Zn2BiSbO6 [R-3, no. 148] by LDA -> cell volume V (hexagonal axes) 391.0 Å³, number of atoms in the cell 30
HfRuBr6 [P-31m] by r2SCAN+D3(BJ) -> cell volume V (Z = 1) 230.9 Å³
Sc2Se3 [Pnma] by SevenNet-l3i5 (machine-learned potential) -> cell volume V (Z = 4) 427.8 Å³
RaAl2Br6 [R3, no. 146] by rVV10 -> cell volume V (hexagonal axes) 973.7 Å³, number of formula units Z 3
Zr2S3 [C2/m] by GFN1-xTB (tight binding) -> cell volume V (Z = 4) 438.7 Å³
LiZrPdAl [P-43m, no. 215] by PET-OMat-S (machine-learned potential) -> cell volume V (16 atoms) 260.0 Å³, volume per atom 16.25 Å³
MgAuAl [Pnma, no. 62] by r²SCAN -> cell volume V (Z = 4) 215.8 Å³
Mg4SnSiO8 [C2/m, no. 12] by MACE-MPA-0 (machine-learned potential) -> cell volume V 307.9 Å³, number of formula units Z 2
MgO [F-43m, no. 216] by rigid-ion Morse (force field) -> cell volume V (Z = 4) 97.00 Å³
CH3NH3SnI3 [R3m, no. 160] by r2SCAN+rVV10 -> cell volume V (hexagonal axes, Z = 3) 725.0 Å³
Mn3Ru13 [Amm2] by r²SCAN -> cell volume V (Z = 2) 433.6 Å³
cubic ZrO2 [Fm-3m, no. 225] by PBEsol -> cell volume V (Z = 4) 130.1 Å³
Co6AlGe [P4/mmm, no. 123] by r²SCAN -> cell volume V 90.40 Å³, number of atoms in the cell 8, volume per atom 11.30 Å³
CdSe [C2, no. 5] by bond-order (force field) -> cell volume V 300.1 Å³, number of formula units Z 6
Cr2Cl3I3 [Amm2] by rev-vdW-DF2 -> cell volume V 475.8 Å³, number of formula units Z 2
Sc2Ru3Ga [Cmmm, no. 65] by HSE06 -> cell volume V (Z = 2) 182.1 Å³